Computed values

spinel Rh2MgO4 by r2SCAN, harmonic → ratio of the lowest phonon gap's upper edge to its lower (1 if there is no gap) by r2SCAN 1.12, zero-point energy by r2SCAN 74.2 meV per atom, vibrational entropy at 298 K by r2SCAN 106.4 J/(mol K)
ZrTa2B4 (Immm) by r2SCAN, harmonic → ratio of the lowest phonon gap's upper edge to its lower (1 if there is no gap) by r2SCAN 1.5, zero-point energy by r2SCAN 78.4 meV per atom, vibrational entropy at 298 K by r2SCAN 109.9 J/(mol K)
SnYSi (Cmcm), element: Sn by r2SCAN, harmonic → ratio of the lowest phonon gap's upper edge to its lower (1 if there is no gap) by r2SCAN 1.05, zero-point energy by r2SCAN 30.6 meV per atom, vibrational entropy at 298 K by r2SCAN 103.5 J/(mol K), mean frequency of Sn's vibrations by r2SCAN 110 cm⁻¹, mean force constant of Sn by r2SCAN 99 N/m, root-mean-square displacement of Sn along one axis at 0 K by r2SCAN 0.0395 Å
HfAs (Fm-3m) by r2SCAN, harmonic → ratio of the lowest phonon gap's upper edge to its lower (1 if there is no gap) by r2SCAN 2.16, zero-point energy by r2SCAN 26.2 meV per atom, vibrational entropy at 298 K by r2SCAN 79.2 J/(mol K)
Co4Mn2TiSb3 (I-4m2) by r2SCAN, harmonic → ratio of the lowest phonon gap's upper edge to its lower (1 if there is no gap) by r2SCAN 1, zero-point energy by r2SCAN 35.5 meV per atom, vibrational entropy at 298 K by r2SCAN 294 J/(mol K)
B3AsSe2 (R3m) by r2SCAN+rVV10, harmonic → ratio of the lowest phonon gap's upper edge to its lower (1 if there is no gap) by r2SCAN 1.62, zero-point energy by r2SCAN 77.3 meV per atom, vibrational entropy at 298 K by r2SCAN 108.0 J/(mol K)
Zr2KSe4 (Cmcm) by r2SCAN+rVV10, harmonic → ratio of the lowest phonon gap's upper edge to its lower (1 if there is no gap) by r2SCAN 1, zero-point energy by r2SCAN 26.0 meV per atom, vibrational entropy at 298 K by r2SCAN 264.6 J/(mol K)
Ta7Zr2Sc2C9 (R-3m) by r2SCAN, harmonic → ratio of the lowest phonon gap's upper edge to its lower (1 if there is no gap) by r2SCAN 1.29, zero-point energy by r2SCAN 68.8 meV per atom, vibrational entropy at 298 K by r2SCAN 384 J/(mol K)
Au5Na (P6/mmm) by r2SCAN, harmonic → ratio of the lowest phonon gap's upper edge to its lower (1 if there is no gap) by r2SCAN 1, zero-point energy by r2SCAN 17.1 meV per atom, vibrational entropy at 298 K by r2SCAN 292.8 J/(mol K)
Al4PtIrNi8Ti2 (P4/mmm) by r2SCAN, harmonic → ratio of the lowest phonon gap's upper edge to its lower (1 if there is no gap) by r2SCAN 1, zero-point energy by r2SCAN 40.3 meV per atom, vibrational entropy at 298 K by r2SCAN 437 J/(mol K)
RhZn (Pm-3m) by r2SCAN, harmonic → ratio of the lowest phonon gap's upper edge to its lower (1 if there is no gap) by r2SCAN 1, zero-point energy by r2SCAN 31.3 meV per atom, vibrational entropy at 298 K by r2SCAN 65.2 J/(mol K)
CdHg2Te2Se (Cmc21) by r2SCAN+rVV10, harmonic → ratio of the lowest phonon gap's upper edge to its lower (1 if there is no gap) by r2SCAN 1.09, zero-point energy by r2SCAN 17.7 meV per atom, vibrational entropy at 298 K by r2SCAN 307.2 J/(mol K)